monoclinic Ta6TiW5 (P2/m, No. 10) by DFT (r2SCAN) → surface energy of the lowest termination of the easiest face 2.38 J/m², work function of the lowest termination of the easiest face 4.58 eV